Computed values

With r²SCAN+rVV10, we obtain for cubic V3Sn(110) on top of hexagonal Cr2AlC(0001) a work of separation of 5.23 J/m², a shortest distance across of 2.12 Å and a contact potential of -0.90 eV.
With r²SCAN+U+rVV10, we obtain for rhombohedral VK3Br6 (R-3c) (temperature: 300 K) a frequency below which heat is carried (50%) of 22 cm-1 and a frequency below which heat is carried (90%) of 69 cm-1.
With LDA, we obtain for orthorhombic Ga2Ni2RuCuV2 (C222) (remark: doubtful: it includes the strain energy of another functional's geometry) a formation energy of -0.26 eV/atom.
Calculations on triclinic C20H16F8I4O4 (P-1) with r²SCAN + SOC yield a valence spin splitting of 0.00 meV, a valence spin splitting coefficient α of 0.00 eV Å, a conduction spin splitting of 0.00 meV and a conduction spin splitting coefficient α of 0.00 eV Å.
With r²SCAN, we obtain for AuScSnS3 (Cmcm) (at 300 K) a frequency below which heat is carried in 100 nm grains (50%) of 121 cm-1 and a frequency below which heat is carried in 100 nm grains (90%) of 221 cm-1.
Calculations on rhombohedral TiB3 (R-3m) with rMS-RPBEl yield a formation energy of -0.55 eV/atom.
Calculations on trigonal AlB2P2Sb (P3m1) with sX-LDA yield a computed band gap of 0.69 eV.
With PET-OMat-S (machine-learned potential), we obtain for tetragonal PdScAs2 (P4/nmm) (remark: without LO-TO splitting) a highest zone-center phonon of 199 cm-1.
With r²SCAN+rVV10, we obtain for hexagonal NbNaTe2(10-10) (P63/mmc) a surface energy of 0.50 J/m2.
Calculations on hexagonal Sn2In3AuCa3 (P-62m) with r²SCAN yield an electrons per atom (filled shells, Sn 5s) of 1.5, a band centre from the Fermi level (filled shells, Sn 5s) of -7.48 eV, an electrons per atom (filled shells, Sn 5p) of 3.5 and a band centre from the Fermi level (filled shells, Sn 5p) of -2.22 eV.
With r²SCAN, we obtain for tetragonal Bi2YbO4Br (P4/mmm) an elastic constant (C11) of 175 GPa, an elastic constant (C12) of 94.1 GPa, an elastic constant (C13) of 33.3 GPa, an elastic constant (C33) of 85.6 GPa, an elastic constant (C44) of 28.4 GPa and an elastic constant (C66) of 90.1 GPa.
Calculations on PmYNb2O8 (I-4) with r²SCAN yield an electron effective mass of 3.30 m_e.
With r²SCAN, we obtain for monoclinic AgFrF5 (C2/m) (+2% biaxial strain parallel to (010)) a lowest optical phonon at the zone centre (negative if imaginary) of 39.91 cm⁻¹.
With r²SCAN, we obtain for InSi23 (Pm-3n) a rms displacement along one axis at 298 K (In) of 0.133 Å and a rms displacement along one axis at 298 K (Si) of 0.079 Å.
Calculations on rhombohedral SnZr6N (R-3) with r²SCAN yield a unscreened plasma energy of free electrons of 2.29 eV, a least unscreened plasma energy over polarisations of 2.24 eV, a lowest plasmon of 15.61 eV, a sunlight absorbed by an opaque piece of 45 %, a daylight through a 10 nm film of 22 % and a width of hyperbolic range of 0.00 eV.
With PBEsol, we obtain for the (110) surface of TiRuCoGe (F-43m) (6.3 Å film) a density of states within about 0.2 eV of the Fermi level of 0.589 states/eV per atom and a largest spin moment on one atom of 0.000 μB.